Within WC, Co3PdSi4 (space group R3, no. 146) is found to have a cell volume V (hexagonal axes) of 275.1 Å³ and a number of atoms in the cell of 24.
ordered Hf0.25Zr0.75O2 (space group Immm, no. 71) was studied in PBE, where its cell volume V equals 311.6 Å³ and its number of atoms in the cell equals 24.
Within MACE-MPA-0+D3(BJ) (machine-learned potential), BiSb3SeS2Te3 (space group Cm, no. 8) is found to have a cell volume V of 568.9 Å³ and a number of atoms in the cell of 20.
Within optB88-vdW, ordered HgSe0.4Te0.6 (space group R3m, no. 160) is found to have a cell volume V (hexagonal axes, 30 atoms) of 1024 Å³.
SrRhPdSi2 (space group I-4m2, no. 119) was studied in r2SCAN, where its cell volume V equals 180.9 Å³ and its number of atoms in the cell equals 10.
Within HSE06+D3, beta-SeO2 is found to have a cell volume V of 168.8 Å³, a number of formula units Z of 4 and a volume per atom of 14.07 Å³.
Sr2SnS3 (space group C2/c) was studied in PET-OMAD-S (machine-learned potential), where its cell volume V equals 623.8 Å³ and its number of atoms in the cell equals 24.
Hf3ZrCl8 (space group R3m, no. 160) was studied in optB88-vdW, where its cell volume V (hexagonal axes) equals 755.7 Å³ and its number of formula units Z equals 3.
AgInS2O8 (space group C2/m, no. 12) was studied in r2SCAN, where its cell volume V equals 323.6 Å³ and its number of atoms in the cell equals 24.
Ba2Sr2Au4As3P (space group C2, no. 5) was studied in PET-MAD-S 1.6 (machine-learned potential), where its cell volume V (24 atoms) equals 622.6 Å³.
InGa2AlP4 (space group Cm, no. 8) was studied in PET-MAD-S 1.6 (machine-learned potential), where its cell volume V equals 346.1 Å³ and its number of formula units Z equals 2.
YGa3 (space group Pm-3m) was studied in PET-OMat-S (machine-learned potential), where its cell volume V equals 79.11 Å³, its number of formula units Z equals 1 and its volume per atom equals 19.78 Å³.